| compound | space group | case | method | remark | result |
|---|---|---|---|---|---|
| cubic CaCd<sub>3</sub>O<sub>4</sub> | Pm-3m | - | r²SCAN | - | field gradient Vzz (Ca) 0.00 ×10²¹ V/m²; field gradient Vzz (Cd) 0.34 ×10²¹ V/m²; field gradient's asymmetry (Cd) 0.00 |
| P-3m1 CaI2(0001) on Fd-3m Si(111) | - | - | r2SCAN+rVV10 with HSE06 band edges | - | valence offset (film less substrate) -1.82 eV; conduction offset (film less substrate) 1.34 eV |
| alpha-Ge<sub>3</sub>N<sub>4</sub> | - | negative charge carriers (e⁻) | r2SCAN + SOC | - | Seebeck coefficient at 300 K (doping 1e+18 per cm³) -322 μV/K; Seebeck coefficient at 300 K (doping 1e+19 per cm³) -142 μV/K; Seebeck coefficient at 300 K (doping 1e+20 per cm³) -38 μV/K |
| cubic TiIrAgGa | F-43m | - | MACE-MPA-0 (machine-learned potential) | - | volume 15.5 Å³/atom |
| KTi2Cl6 | C2/m | - | r2SCAN+U+rVV10 | - | elastic constant (C44) 10.2 GPa; elastic constant (C55) 10.6 GPa; elastic constant (C66) 13.1 GPa; elastic constant (C15) -5.3 GPa; elastic constant (C25) 3.5 GPa; elastic constant (C35) 1.7 GPa |
| orthorhombic Y<sub>2</sub>Zn<sub>3</sub>Sn<sub>3</sub> | Pmmm | - | r²SCAN | metallic, and in good metals electrons carry most of the heat | bulk over shear modulus 2.11; longitudinal sound speed 3.97 km/s; transverse sound speed 2.14 km/s; mean sound speed 2.39 km/s; Debye temperature 254 K; minimum lattice thermal conductivity 0.59 W/(m K) |
| Ti3NS3 | P21/m | - | r²SCAN | - | colour CIELAB (L*) 71; colour CIELAB (a*) -1; colour CIELAB (b*) 10; colour CIELAB (C*) 10 |
| monoclinic DyHCl<sub>2</sub> | P2<sub>1</sub>/m | - | r2SCAN+rVV10 | 4f levels left out | calculated band gap 3.66 eV |